At the r²SCAN level, Zr8Ni3Ag [P4/mmm] shows a formation energy relative to the convex hull of 47 meV per atom, an E_coh of 5.40 eV atom⁻¹, a density of states at the Fermi energy of 0.61 per eV per atom, a Sommerfeld parameter γ from the bare DOS at E_F of 17.3 mJ/(mol K²) and a density ρ of 7.31 g/cm3.

At the r²SCAN level, AuNbS2 [P-6m2] shows a formation energy relative to the convex hull of 0.0 meV per atom, an E_coh of 4.89 eV atom⁻¹, a density of states at the Fermi energy of 0.05 per eV per atom, a Sommerfeld parameter γ from the bare DOS at E_F of 0.48 mJ/(mol K²), a density ρ of 7.82 g/cm3 and a SOC-corrected formation energy of -0.942 eV atom⁻¹.

At the r²SCAN level, NbPd2Pt [Pmmn] shows a formation energy relative to the convex hull of 6 meV per atom, an E_coh of 5.63 eV atom⁻¹, a density of states at the Fermi energy of 0.54 per eV per atom, a Sommerfeld parameter γ from the bare DOS at E_F of 5.12 mJ/(mol K²), a density ρ of 13.47 g/cm3 and a SOC-corrected formation energy of -0.548 eV atom⁻¹.

At the r²SCAN level, MnFeAl [I4mm] shows a formation energy relative to the convex hull of 96 meV per atom, an E_coh of 3.97 eV atom⁻¹, a density of states at the Fermi energy of 1.09 per eV per atom, a Sommerfeld parameter γ from the bare DOS at E_F of 7.68 mJ/(mol K²) and a density ρ of 5.74 g/cm3.

At the r²SCAN level, Sr2Ni3CuSi2 [P3m1] shows a formation energy relative to the convex hull of 8 meV per atom, an E_coh of 4.30 eV atom⁻¹, a density of states at the Fermi energy of 0.47 per eV per atom, a Sommerfeld parameter γ from the bare DOS at E_F of 8.96 mJ/(mol K²) and a density ρ of 5.27 g/cm3.

At the r²SCAN level, LaNi4Si4 [I4/m] shows a formation energy relative to the convex hull of 74 meV per atom, an E_coh of 5.16 eV atom⁻¹, a density of states at the Fermi energy of 0.40 per eV per atom, a Sommerfeld parameter γ from the bare DOS at E_F of 8.46 mJ/(mol K²) and a density ρ of 6.08 g/cm3.

According to r2SCAN+rVV10, La4PTeSe2 [P2/m] has a formation energy relative to the convex hull of 27 meV per atom, an E_coh of 5.62 eV atom⁻¹, a density of states at the Fermi energy of 0.46 per eV per atom, a Sommerfeld parameter γ from the bare DOS at E_F of 8.72 mJ/(mol K²), a density ρ of 6.15 g/cm3 and a SOC-corrected formation energy of -2.073 eV atom⁻¹.

At the r²SCAN level, Sr6MgAl2 [Immm] shows a formation energy relative to the convex hull of 45 meV per atom, an E_coh of 2.28 eV atom⁻¹, a density of states at the Fermi energy of 0.59 per eV per atom, a Sommerfeld parameter γ from the bare DOS at E_F of 12.60 mJ/(mol K²) and a density ρ of 2.69 g/cm3.

According to r²SCAN, La3Ru3Zn [P2_1/m] has a formation energy relative to the convex hull of 68 meV per atom, an E_coh of 4.84 eV atom⁻¹, a density of states at the Fermi energy of 0.60 per eV per atom, a Sommerfeld parameter γ from the bare DOS at E_F of 9.94 mJ/(mol K²) and a density ρ of 8.31 g/cm3.

According to r²SCAN, LaCrAsO [P4/nmm] has a formation energy relative to the convex hull of 0.0 meV per atom, an E_coh of 5.31 eV atom⁻¹, a density of states at the Fermi energy of 0.51 per eV per atom, a Sommerfeld parameter γ from the bare DOS at E_F of 4.84 mJ/(mol K²) and a density ρ of 6.19 g/cm3.

According to r2SCAN+rVV10, Tl2NpBr8 [C2/m] has a formation energy relative to the convex hull of 105 meV per atom, an E_coh of 2.98 eV atom⁻¹, a density of states at the Fermi energy of 0.31 per eV per atom, a Sommerfeld parameter γ from the bare DOS at E_F of 7.9 mJ/(mol K²), a density ρ of 5.65 g/cm3 and a SOC-corrected formation energy of -1.008 eV atom⁻¹.

At the r²SCAN level, SrPtIn4 [Pmma] shows a formation energy relative to the convex hull of 59 meV per atom, an E_coh of 3.40 eV atom⁻¹, a density of states at the Fermi energy of 0.35 per eV per atom, a Sommerfeld parameter γ from the bare DOS at E_F of 4.92 mJ/(mol K²), a density ρ of 8.28 g/cm3 and a SOC-corrected formation energy of -0.549 eV atom⁻¹.

At the r²SCAN level, MgFe3B2 [P6_422] shows a formation energy relative to the convex hull of 63 meV per atom, an E_coh of 4.83 eV atom⁻¹, a density of states at the Fermi energy of 0.39 per eV per atom, a Sommerfeld parameter γ from the bare DOS at E_F of 5.46 mJ/(mol K²) and a density ρ of 5.68 g/cm3.

At the r²SCAN level, CeCuSn [P63mc] shows a formation energy relative to the convex hull of 0.0 meV per atom, an E_coh of 4.32 eV atom⁻¹, a density of states at the Fermi energy of 0.05 per eV per atom, a Sommerfeld parameter γ from the bare DOS at E_F of 0.33 mJ/(mol K²), a density ρ of 7.53 g/cm3 and a SOC-corrected formation energy of -0.605 eV atom⁻¹.

At the r²SCAN level, La2Ga3Si2 [C2/m] shows a formation energy relative to the convex hull of 174 meV per atom, an E_coh of 4.22 eV atom⁻¹, a density of states at the Fermi energy of 0.34 per eV per atom, a Sommerfeld parameter γ from the bare DOS at E_F of 5.53 mJ/(mol K²) and a density ρ of 5.87 g/cm3.

At the r²SCAN level, Li6Ir2Ge [R-3m] shows a formation energy relative to the convex hull of 67 meV per atom, an E_coh of 3.36 eV atom⁻¹, a density of states at the Fermi energy of 0.37 per eV per atom, a Sommerfeld parameter γ from the bare DOS at E_F of 7.83 mJ/(mol K²), a density ρ of 6.89 g/cm3 and a SOC-corrected formation energy of -0.285 eV atom⁻¹.

At the r²SCAN level, Ca4Pd2Ag [Cm] shows a formation energy relative to the convex hull of 43 meV per atom, an E_coh of 3.26 eV atom⁻¹, a density of states at the Fermi energy of 0.38 per eV per atom, a Sommerfeld parameter γ from the bare DOS at E_F of 6.23 mJ/(mol K²) and a density ρ of 4.16 g/cm3.

According to r²SCAN, RhIrP6 [C2/m] has a formation energy relative to the convex hull of 0.0 meV per atom, an E_coh of 4.82 eV atom⁻¹, a density of states at the Fermi energy of 0.013 per eV per atom, a Sommerfeld parameter γ from the bare DOS at E_F of 0.24 mJ/(mol K²), a density ρ of 6.16 g/cm3 and a SOC-corrected formation energy of -0.703 eV atom⁻¹.

According to r²SCAN, Y3InGe [Fmm2] has a formation energy relative to the convex hull of 6 meV per atom, an E_coh of 4.50 eV atom⁻¹, a density of states at the Fermi energy of 0.60 per eV per atom, a Sommerfeld parameter γ from the bare DOS at E_F of 7.05 mJ/(mol K²) and a density ρ of 5.72 g/cm3.

According to r2SCAN+rVV10, NiV2Se6 [C2/m] has a formation energy relative to the convex hull of 76 meV per atom, an E_coh of 4.05 eV atom⁻¹, a density of states at the Fermi energy of 0.27 per eV per atom, a Sommerfeld parameter γ from the bare DOS at E_F of 5.67 mJ/(mol K²) and a density ρ of 5.90 g/cm3.

At the r²SCAN level, Ba2ScPd3As4 [P-4m2] shows a formation energy relative to the convex hull of 46 meV per atom, an E_coh of 4.21 eV atom⁻¹, a density of states at the Fermi energy of 0.33 per eV per atom, a Sommerfeld parameter γ from the bare DOS at E_F of 7.8 mJ/(mol K²) and a density ρ of 7.06 g/cm3.

At the r²SCAN level, NASICON-type SrMo2(PO4)3 shows a formation energy relative to the convex hull of 10 meV per atom, an E_coh of 5.61 eV atom⁻¹, a density of states at the Fermi energy of 0.32 per eV per atom, a Sommerfeld parameter γ from the bare DOS at E_F of 13.5 mJ/(mol K²) and a density ρ of 3.74 g/cm3.

At the r²SCAN level, La3Fe [Cmcm] shows a formation energy relative to the convex hull of 159 meV per atom, an E_coh of 3.96 eV atom⁻¹, a density of states at the Fermi energy of 0.93 per eV per atom, a Sommerfeld parameter γ from the bare DOS at E_F of 8.80 mJ/(mol K²) and a density ρ of 6.24 g/cm3.

According to r²SCAN, LaNi2 [I41/amd] has a formation energy relative to the convex hull of 22 meV per atom, an E_coh of 4.67 eV atom⁻¹, a density of states at the Fermi energy of 0.82 per eV per atom, a Sommerfeld parameter γ from the bare DOS at E_F of 5.82 mJ/(mol K²) and a density ρ of 7.46 g/cm3. As measured, LaNi2 (phase not stated) has a Sommerfeld coefficient of 12.519 mJ/(mol K²) (low-temperature heat capacity).